Computed values

Formula & Symmetry & Method & Result \\
\hline
cubic Nb6GaPt & Pm-3 & PBEsol & cell volume 134.4 Å³; number of formula units Z 1 \\
TlPdF3 & Pm-3m & HSE06 & cell volume 79.32 Å³; number of atoms in the cell 5 \\
orthorhombic TaNbW2O8 & Cmm2 & PBEsol & cell volume 273.8 Å³; number of atoms in the cell 24; volume per atom 11.41 Å³ \\
monoclinic RuIr3Si8 & C2/m & PBE & cell volume 373.3 Å³; number of formula units Z 2 \\
tetragonal La3V2N6 & I4/mmm & PBE & cell volume (Z = 2) 306.2 Å³; volume per atom 13.92 Å³ \\
spinel CoCr2O4 & - & r2SCAN+U & cell volume 582.4 Å³; number of formula units Z 8 \\
triclinic GaTeF7 & P1 & r2SCAN+rVV10 & cell volume 117.0 Å³; number of formula units Z 1; volume per atom 13.00 Å³ \\
Al35IrN36 & P3m1 & r²SCAN & cell volume (Z = 1) 755.3 Å³; volume per atom 10.49 Å³ \\
tetragonal Sr2Co2GeSi & P4mm & r²SCAN & cell volume 140.1 Å³; number of atoms in the cell 6 \\
monoclinic Si4C3Ge & Cm & CHGNet 0.3.0 (machine-learned potential) & cell volume (Z = 2) 200.9 Å³; volume per atom 12.56 Å³ \\
Ba3SrSi2O8 & Amm2 & HSE06 & cell volume 377.4 Å³; number of formula units Z 2; volume per atom 13.48 Å³ \\
monoclinic Lu4Hf2C5 & C2/m & r²SCAN & cell volume 341.4 Å³; number of formula units Z 2 \\